NdMn2O5 in Pbam by r2SCAN+U → largest local spin moment inside an atomic sphere, neglecting 4f moments 3.28 μ_B, energy by which the best altermagnetic configuration is favored over the best non-altermagnetic one -3.5 meV per magnetic atom
DyFeC2 in Amm2 by r²SCAN → largest local spin moment inside an atomic sphere, neglecting 4f moments 1.77 μ_B
SmMn6Ge6 in P6/mmm by r²SCAN → largest local spin moment inside an atomic sphere, neglecting 4f moments 2.48 μ_B, energy by which the best altermagnetic configuration is favored over the best non-altermagnetic one -147 meV per magnetic atom
DyBCO (Dy-123) by r²SCAN → largest local spin moment inside an atomic sphere, neglecting 4f moments 0.40 μ_B